## nickelous sulfate (NiSO4) in Cmcm, orthorhombic
r2SCAN+rVV10 results
volume of the unit cell: 250.8 Å³
number of atoms in the cell: 24

## Sb6S4Se2Te3 in Cm, monoclinic
rVV10 results
unit cell volume: 869.3 Å³
number of atoms in the cell: 30
volume per atom: 28.98 Å³

## PtAu in P4/mmm, tetragonal
DFT (r2SCAN) results
unit-cell volume (2 atoms): 32.68 Å³

## Fe2MnSi in Fm-3m, cubic
DFT-PBE results
volume of the unit cell (16 atoms): 174.7 Å³
volume per atom: 10.92 Å³